Au2PtCuLa2Ge4 (C222)
functional: r2SCAN meta-GGA
unit-cell volume: 397.7 Å³
number of formula units Z: 2
volume per atom: 19.88 Å³

CrScC2 (P6_3/mmc)
functional: DFT (PBE)
unit cell volume: 82.51 Å³
number of atoms in the cell: 8

Bi2ZnLa (I4/mmm)
functional: r2SCAN+rVV10
volume of the conventional unit cell (16 atoms): 443.8 Å³
volume per atom: 27.74 Å³

Al3P2As (Imm2)
functional: GFN1-xTB (tight binding)
unit cell volume (12 atoms): 257.1 Å³

ZnMgK2H6 (Fm-3m)
functional: DFT (PBEsol)
conventional cell volume: 466.2 Å³
number of formula units Z: 4

ScBa2HO3 (P4/nmm)
functional: r2SCAN meta-GGA
unit cell volume (Z = 2): 238.7 Å³
volume per atom: 17.05 Å³

Cd3Cu (Pm-3m)
functional: PET-OMat-S (machine-learned potential)
cell volume: 76.39 Å³
number of formula units Z: 1

MgAg5 (F-43m)
functional: HSE06 hybrid DFT
cell volume V: 465.1 Å³
number of atoms in the cell: 24
volume per atom: 19.38 Å³

Ba6MgHg (I4/mmm)
functional: HSE03
volume of the conventional unit cell (16 atoms): 855.1 Å³

KNaTeBr4Cl2 (C2)
functional: PET-OMAD-S+D3(BJ) (machine-learned potential)
remark: doubtful: it relaxed to a cell whose proportions differ from the given one's by over 8%
unit cell volume: 564.4 Å³
number of atoms in the cell: 18
volume per atom: 31.36 Å³

SnSr6GeO2 (Fm-3m)
functional: HSE06 hybrid DFT
unit-cell volume: 1062 Å³
number of formula units Z: 4

bcc Sr
functional: PET-OMAD-S (machine-learned potential)
cell volume V (2 atoms): 102.1 Å³

ScK3H2F4 (C2/m)
functional: r2SCAN meta-GGA
unit cell volume: 353.4 Å³
number of formula units Z: 2

Rb2RuCl4Br2 (I4/mmm)
functional: r2SCAN meta-GGA
unit cell volume (18 atoms): 522.8 Å³
volume per atom: 29.04 Å³

Pb(AsF6)F3 (C2/c)
functional: r2SCAN meta-GGA
unit cell volume: 612.9 Å³
number of formula units Z: 4

ordered In0.75Ga0.25Te0.5Se0.5 (P3m1)
functional: r2SCAN+rVV10
unit cell volume: 249.7 Å³
number of atoms in the cell: 8
volume per atom: 31.22 Å³

Co2Si (Fm-3m)
functional: r2SCAN-L
unit-cell volume: 144.4 Å³
number of formula units Z: 4

SrYCuTe3 (P21/m)
functional: r2SCAN+rVV10
volume of the conventional unit cell (12 atoms): 366.4 Å³

Bi3ZrN (P2/m)
functional: r2SCAN meta-GGA
unit cell volume: 1582 Å³
number of formula units Z: 12
volume per atom: 26.36 Å³

HfNb3S6 (R-3)
functional: HSE06 hybrid DFT
volume of the unit cell (hexagonal axes): 1268 Å³
number of atoms in the cell: 60
volume per atom: 21.14 Å³

LaLiSb2O7 (I-4m2)
functional: PW91
cell volume V (Z = 2): 319.3 Å³

AuKF6 (R-3)
functional: r2SCAN+rVV10
cell volume (hexagonal axes): 333.6 Å³
number of atoms in the cell: 24
volume per atom: 13.90 Å³

Ga6N3P2As (Pm)
functional: r2SCAN meta-GGA
cell volume V (Z = 1): 188.4 Å³

strontiofluorite (SrF2)
functional: DFT (PBEsol)
unit cell volume: 191.8 Å³
number of atoms in the cell: 12

TiW2Te6 (P-6m2)
functional: r2SCAN+rVV10
unit-cell volume (9 atoms): 245.7 Å³

Ta3HfC2N2 (P3m1)
functional: DFT (PBE)
cell volume: 93.66 Å³
number of atoms in the cell: 8
volume per atom: 11.71 Å³

RuRb4O5 (C2)
functional: r2SCAN meta-GGA
cell volume (20 atoms): 407.6 Å³

rocksalt LaTe (Fm-3m)
functional: optB88-vdW
conventional cell volume (8 atoms): 276.6 Å³
volume per atom: 34.57 Å³

MoWTa (Fmm2)
functional: EAM (force field)
volume of the unit cell: 196.8 Å³
number of atoms in the cell: 12

ScTe (P4/nmm)
functional: DFT (PBEsol)
unit cell volume: 96.74 Å³
number of atoms in the cell: 4
volume per atom: 24.18 Å³

AgSbTe2 (R-3m)
functional: PET-OMAD-S (machine-learned potential)
unit-cell volume (hexagonal axes, 12 atoms): 323.7 Å³
volume per atom: 26.98 Å³

BiTeI (C2/m)
functional: rVV10
unit-cell volume (Z = 4): 458.6 Å³